First-principles data

We ran r²SCAN on Ag2GaSn (space group P4/mmm, #123) and found that its unit cell volume is 77.59 Å³ and its number of formula units Z is 1.